Computed values

compound	symmetry	case	functional	remark	result
Sr3Ge2B6O16	#2	F_O center, 2i position, fractional coordinates 0.19, 0.32, 0.99	r2SCAN with HSE06 band edges	-	(−1/+1) thermodynamic transition level above the valence band edge 4.68 eV; (−1/+1) thermodynamic transition level below the conduction band edge 1.92 eV
RbLuO2	#166	V_O center	DD-RSH-CAM	further charges may be stable	(+1/+2) thermodynamic transition level above the valence band edge 3.52 eV; (+1/+2) thermodynamic transition level below the conduction band edge 3.19 eV; (0/+1) thermodynamic transition level above the valence band edge 4.99 eV; (0/+1) thermodynamic transition level below the conduction band edge 1.71 eV
wollastonite (CaSiO3)	P-1	interstitial H	r2SCAN with HSE06 band edges	-	(−1/+1) thermodynamic transition level above the valence band edge 4.46 eV; (−1/+1) thermodynamic transition level below the conduction band edge 2.20 eV
ordered Ga0.75Al0.25P	#215	P_i center	DFT-HSE06	-	(0/+1) thermodynamic transition level above the valence band edge 1.25 eV; (0/+1) thermodynamic transition level below the conduction band edge 1.04 eV; (−1/0) thermodynamic transition level above the valence band edge 1.28 eV; (−1/0) thermodynamic transition level below the conduction band edge 1.01 eV